DFT results

With DFT-r2SCAN, we obtain for Cu3Au-type HfPt$_3$ a total spin moment of 0.00 μB per formula unit.
Calculations on monoclinic CrTaO$_4$ (chromium(III) tantalate) (C2/m, monoclinic) with r2SCAN+U yield a total spin moment of 0.00 μB per formula unit.
Calculations on monoclinic Zn$_2$MnTa$_2$O$_8$ (C2/c, monoclinic) with DFT-r2SCAN yield a total spin moment of 0.00 μB per formula unit.
With r2SCAN+rVV10, we obtain for tetragonal Sc$_2$Ti$_2$O$_7$ (I$\bar{4}$, tetragonal) a total spin moment of 0.00 μB per formula unit.
Calculations on monoclinic NiCo$_5$ (P2/m, monoclinic) with r2SCAN+rVV10 (remark: another spin order may be lower) yield a total spin moment of 9.83 μB per formula unit.
Calculations on beta-silver vanadium trioxide (Cm, monoclinic) with DFT-r2SCAN yield a total spin moment of 0.00 μB per formula unit.
With DFT (LDA), we obtain for rhombohedral KGdS$_2$ (R$\bar{3}$m, rhombohedral) (remark: other calculations of this phase find no net moment) a total spin moment of 7.0 μB per formula unit.
Calculations on arsenopyrite-type FeSbS with DFT-PBEsol yield a total spin moment of 0.00 μB per formula unit.
Calculations on inverse spinel cupric ferrite (Imma, orthorhombic) with r2SCAN+rVV10 yield a total spin moment of 1.00 μB per formula unit.
Calculations on GdTaSi (P4/nmm) with DFT-r2SCAN yield a total spin moment of 7.7 μB per formula unit.
With DFT-r2SCAN, we obtain for Th4Co5AlSi14 (I4) a total spin moment of 0.00 μB per formula unit.
Calculations on monoclinic Ca$_2$(CN$_2$)F$_2$ (P2$_1$/m, monoclinic) with DFT-HSE06 yield a total spin moment of 0.00 μB per formula unit.